Calculated properties

r2SCAN meta-GGA gives Y2O2(CO3) (space group Cmcm) a minimum C–O interatomic distance of 1.27 angstrom and a minimum Y–O interatomic distance of 2.27 angstrom. r2SCANh predicts that Ga3AlP2As2 (space group Pmm2) has a calculated band-gap energy of 2.04 eV. r2SCAN+rVV10 with HSE06 band edges gives a Li3As(0001)/WSe2(0001) junction a valence band lineup (film measured from the substrate) of 0.973 eV and a conduction band lineup (film measured from the substrate) of 0.639 eV. DFT (PBEsol) predicts that Sc2Zn3Ge (space group R-3m) has a lowest zone-center optical phonon frequency (negative if imaginary) of 85.81 1/cm, a phonon-limited in-plane resistivity ρ_ab at 300 K of 28.19 μΩ cm, a c-axis ρ_e-ph at 300 K of 25.84 μΩ cm, a λ of 0.358 and an electron MFP at 300 K of 5.221 nm. DD-RSH-CAM predicts that interstitial O in CaB4O7 (space group Pmn21) has a (1+/0) charge transition level above the VBM of 2.49 eV, a (1+/0) charge transition level below the CBM of 8.55 eV, a (0/1-) charge transition level above the VBM of 5.51 eV, a (0/1-) charge transition level below the CBM of 5.52 eV, a (1-/2-) charge transition level above the VBM of 6.06 eV and a (1-/2-) charge transition level below the CBM of 4.97 eV. r2SCAN meta-GGA gives La6N5 (space group C2/m) a C44 of 50.8 GPa, a C55 of 52.8 GPa, a C66 of 53.3 GPa, a C15 of -1.7 GPa, a C25 of 1.8 GPa and a C35 of -0.5 GPa. r2SCAN meta-GGA gives BaRhSnGe2 (space group I4mm) (remark: metallic, and in good metals electrons carry most of the heat) an electronic part of the thermal conductivity at 300 K derived from the electrical resistivity via the W–F law of 30 W/(m K), a ratio of bulk modulus to shear modulus of 2.05, a longitudinal elastic wave velocity (v_l) of 4.26 km/s, a S-wave velocity V_S of 2.31 km/s, a Debye sound velocity v_D of 2.58 km/s, a T_D of 270 K and a minimum lattice thermal conductivity of 0.61 W/(m K). r2SCAN + SOC gives electron carriers in Ca3BiSb (space group Pmmn) (remark: The undoped crystal's own electrons and holes change the coefficient by 10 μV/K or more up to 10¹⁸ per cm³ at 600 K and up to 10¹⁹ at 900 K, and the second set's often at heavier doping and lower temperature too. Those values hang on the gap, and on giving electrons and holes the same relaxation time. r2SCAN usually makes a gap too narrow) a thermoelectric power at 300 K and a carrier density of 1e+18 cm⁻³ of -597 μV K⁻¹, a thermoelectric power at 300 K and a carrier density of 1e+19 cm⁻³ of -400 μV K⁻¹, a thermoelectric power at 300 K and a carrier density of 1e+20 cm⁻³ of -207 μV K⁻¹ and a thermoelectric power at 300 K and a carrier density of 1e+21 cm⁻³ of -51 μV K⁻¹. r2SCAN meta-GGA predicts that Y3CuSnS7 (space group P63) (temperature: 600 K) has an a-axis lattice thermal conductivity of a single 100 nm grain of 0.64 W/(m K), a lattice thermal conductivity κ_L of an individual 100 nm crystallite along the b axis of 0.64 W/(m K) and a lattice thermal conductivity along the c axis within a single 100 nm grain of 0.71 W/(m K). r2SCAN meta-GGA predicts that Ca3Mg4Cu2 (space group C2/m) has an avg. Bader charge (Ca) of 1.24 e, an avg. Bader charge (Mg) of 0.38 e and an avg. Bader charge (Cu) of -2.62 e. r2SCAN meta-GGA gives IrPdGe2 (space group Pmc21) a C44 of 94.4 GPa, a C55 of 89.5 GPa and a C66 of 75.8 GPa. vdW-DF2 gives kesterite-type Cu2ZnSnS4 a calculated band-gap energy of 0.00 eV.